First-principles data

K2In2Te3 [C2/m] / r2SCAN+rVV10 / ρ_calc: 4.40 g/cm^3 / energy relative to competing phases: -21 meV/atom / E_coh: 2.97 eV atom⁻¹
As8 Ba14 Fe6 O43 [C2, no. 5] / r2SCAN+U / ρ_calc: 5.45 g/cm^3
amorphous Ta63Ti37 oxide / r2SCAN+rVV10 (remark: a learned potential made the glass) / volumetric mass density: 6.440 g/cm^3 / Young's modulus (Y): 95.3 GPa / average coordination number of the cations: 5.54 / avg. bond length: 1.939 Å / energy of formation from the elements: -3.11 eV atom⁻¹
B4 Cr1 Mg1 [Pbam, no. 55], non-spin-polarized / r2SCAN meta-GGA / ρ_calc: 3.81 g/cm^3 / E_coh: 5.22 eV atom⁻¹ / N(EF): 0.282 per eV per atom
Ge23 O48 P1 [C2, no. 5] / r2SCANh / ρ_calc: 4.20 g/cm^3
Nb1 Te4 V1 [P-3m1, no. 164], superlattice with 3/3 periodicity / rev-vdW-DF2 / ρ_calc: 7.066 g/cm^3 / mean nearest-neighbor separation: 2.751 Å / lattice parameter a: 3.649 Å / lattice parameter c: 40.00 Å / average nearest-neighbor distance around Nb (CN = 6): 2.802 Å / average nearest-neighbor distance around V (CN = 6): 2.700 Å
Ge1 Mg1 O4 Zn2 [Pmm2, no. 25] / rVV10 / ρ_calc: 4.355 g/cm^3 / mean nearest-neighbor separation: 2.001 Å / lattice parameter a: 3.360 Å / lattice constant b: 7.085 Å / lattice parameter c: 4.673 Å / avg. NN distance at the Ge site (4 neighbors): 2.107 Å
Mo1 Ti3 V1 [R3m, no. 160] / r2SCAN meta-GGA / ρ_calc: 5.96 g/cm^3 / energy relative to competing phases: 8 meV/atom / E_coh: 4.92 eV atom⁻¹ / N(EF): 1.13 per eV per atom